Ca1 F6 Tl2 Zn1 [Fm-3m] was studied in DFT-HSE06, where its conventional cell volume equals 642.0 Å³ and its number of atoms in the cell equals 40.
Within PET-MAD-S 1.6 (machine-learned potential), Al1 Cu1 [P4/mmm] (remark: doubtful: it relaxed to a cell whose proportions differ from the given one's by over 8%) is found to have a conventional cell volume (2 atoms) of 25.88 Å³.
cubic PbTiO3 [Pm-3m] was studied in DFT-PBEsol, where its conventional cell volume equals 60.21 Å³ and its number of atoms in the cell equals 5.
Within DFT (LDA), Ge1 Rh2 Zn1 [P4/mmm] is found to have a conventional cell volume (4 atoms) of 52.76 Å³.
S4 Tl3 V1 [I-43m] was studied in OFR2, where its conventional cell volume equals 420.5 Å³ and its number of formula units Z equals 2.
Within DFT-r2SCAN, Y4Pb2C [I4/mmm] is found to have a conventional cell volume of 371.8 Å³ and a number of formula units Z of 2.
Ag2 Ga3 Sr1 [P6/mmm] was studied in DFT-PBEsol, where its conventional cell volume equals 118.3 Å³ and its number of formula units Z equals 1.
Within DFT-r2SCAN, Ag2 Na1 Ta1 Te4 [P-42m] is found to have a conventional cell volume (8 atoms) of 314.6 Å³ and a volume per atom of 39.33 Å³.